First-principles data

[optB86b-vdW] hexagonal GaMg2BiTe2 (P6_3/mmc, No. 194): E_form = -0.4 eV per atom